We ran LDA on InAlSb2 in P-4m2 and found that its unit cell volume is 124.4 Å³ and its number of formula units Z is 1.

We ran r2SCAN+D4 on rhombohedral bismuth chloride (BiCl3) in R-3c, No. 167 and found that its unit cell volume (hexagonal axes) is 696.7 Å³ and its number of formula units Z is 6.

When orthorhombic Y4Ge5Si2 in C222_1, No. 20 is calculated with r2SCAN, the unit cell volume is 913.9 Å³ and the number of atoms in the cell is 44.

When tetragonal SrPbTi2O6 in I-42m, No. 121 is calculated with PBE, the unit cell volume (20 atoms) is 246.7 Å³.

We ran PBEsol on tetragonal Sc2PCl3 in P4/mmm, No. 123 and found that its unit cell volume (Z = 1) is 131.2 Å³.

When orthorhombic cesium metavanadate (CsVO3) in Pbcm, No. 57 is calculated with HSE06 (remark: it relaxed far from the starting structure), the unit cell volume (20 atoms) is 442.8 Å³.

When rhombohedral BaNiCu2 in R-3m, No. 166 is calculated with r2SCAN, the unit cell volume (hexagonal axes) is 246.8 Å³, the number of atoms in the cell is 12 and the volume per atom is 20.57 Å³.

When monoclinic Li4HfTiO6 in C2/c, No. 15 is calculated with r2SCAN, the unit cell volume (48 atoms) is 455.0 Å³.

We ran LDA on trigonal SnAsBr in P3m1, No. 156 and found that its unit cell volume is 78.93 Å³ and its number of atoms in the cell is 3.

When tetragonal LaTiPd6 in P4/mmm, No. 123 is calculated with r2SCAN, the unit cell volume is 133.0 Å³, the number of formula units Z is 1 and the volume per atom is 16.62 Å³.

We ran r2SCAN+SOC on cubic gallium arsenide and found that its unit cell volume (8 atoms) is 182.0 Å³ and its volume per atom is 22.74 Å³.

We ran PBE on tetragonal GaGeSbTe4 in I-4m2, No. 119 and found that its unit cell volume (14 atoms) is 430.1 Å³.

When tetragonal Ca4Ru4B3C in I4mm, No. 107 is calculated with PBEsol, the unit cell volume is 488.6 Å³, the number of formula units Z is 2 and the volume per atom is 20.36 Å³.

When rhombohedral thallium(I) oxide (Tl2O) in R-3m, No. 166 is calculated with SevenNet-l3i5+D3(BJ) (machine-learned potential), the unit cell volume (hexagonal axes) is 416.0 Å³, the number of atoms in the cell is 18 and the volume per atom is 23.11 Å³.

We ran MACE-MPA-0 (machine-learned potential) on NaCrSe2 in R-3m and found that its unit cell volume (hexagonal axes) is 255.2 Å³ and its number of atoms in the cell is 12.

When tetragonal Pt3Cu in P4/mmm, No. 123 is calculated with PET-OMAD-S (machine-learned potential), the unit cell volume (4 atoms) is 56.49 Å³.

When rhombohedral AgBS2 in R3m, No. 160 is calculated with PBE, the unit cell volume (hexagonal axes) is 200.9 Å³ and the number of formula units Z is 3.

We ran HSE06 on trigonal LiZrSe2 in P-3m1, No. 164 and found that its unit cell volume is 79.58 Å³ and its number of atoms in the cell is 4.

When triclinic Mg2AlGa3S4Se4 in P1, No. 1 is calculated with PBEsol, the unit cell volume is 327.0 Å³ and the number of formula units Z is 1.

When orthorhombic Ag4CdHgBr8 in Amm2, No. 38 is calculated with r2SCAN, the unit cell volume is 896.4 Å³ and the number of atoms in the cell is 28.

When orthorhombic Ca2PF in Pmmn, No. 59 is calculated with MS1, the unit cell volume is 174.3 Å³ and the number of formula units Z is 2.

When tetragonal ScZrRuRh in P4mm, No. 99 is calculated with vdW-DF3-opt2, the unit cell volume (Z = 1) is 67.25 Å³.

When hexagonal KMo3Te3 in P6_3/m, No. 176 is calculated with r2SCAN, the unit cell volume (Z = 2) is 383.0 Å³.

When tetragonal sodium hydrosulfide (NaHS) in P4/nmm, No. 129 is calculated with LDA, the unit cell volume (Z = 2) is 100.7 Å³.